r²SCAN predicts that rhombohedral Pt8LaCa3 (R3m, #160) has a second-order elastic constant C11 of 238 GPa, a second-order elastic constant C12 of 108 GPa, a second-order elastic constant C13 of 99.4 GPa, a second-order elastic constant C33 of 247 GPa, a second-order elastic constant C44 of 56.3 GPa and a second-order elastic constant C14 of -13.3 GPa.
r²SCAN gives tetragonal Ir2LaGe (I4_1/amd, #141) a second-order elastic constant C11 of 240 GPa, a second-order elastic constant C12 of 97.3 GPa, a second-order elastic constant C13 of 127 GPa, a second-order elastic constant C33 of 259 GPa, a second-order elastic constant C44 of 51.3 GPa and a second-order elastic constant C66 of 75.0 GPa.
r²SCAN gives monoclinic In5Zn2Sc4 (P2/m, #10) a second-order elastic constant C44 of 63.2 GPa, a second-order elastic constant C55 of 27.8 GPa, a second-order elastic constant C66 of 69.8 GPa, a second-order elastic constant C15 of -17.4 GPa, a second-order elastic constant C25 of -0.3 GPa and a second-order elastic constant C35 of 8.7 GPa.
r²SCAN predicts that orthorhombic MnLa2N3 (Immm, #71) has a second-order elastic constant C11 of 219 GPa, a second-order elastic constant C12 of 87.5 GPa, a second-order elastic constant C13 of 90.6 GPa, a second-order elastic constant C22 of 290 GPa, a second-order elastic constant C23 of 98.4 GPa and a second-order elastic constant C33 of 285 GPa.
r²SCAN+rVV10 predicts that monoclinic InCsSb (C2/m, #12) has a second-order elastic constant C46 of 4.4 GPa.
r²SCAN+U gives orthorhombic WVO4 (Pna2_1, #33) a second-order elastic constant C11 of 374 GPa, a second-order elastic constant C12 of 167 GPa, a second-order elastic constant C13 of 202 GPa, a second-order elastic constant C22 of 348 GPa, a second-order elastic constant C23 of 166 GPa and a second-order elastic constant C33 of 317 GPa.
r²SCAN predicts that monoclinic WSr3O6 (P2_1/c, #14) has a second-order elastic constant C46 of -9.8 GPa.
r²SCAN+rVV10 gives triclinic C16H11NO2 (P-1, #2) a second-order elastic constant C45 of 11.7 GPa, a second-order elastic constant C46 of 6.9 GPa and a second-order elastic constant C56 of 5.7 GPa.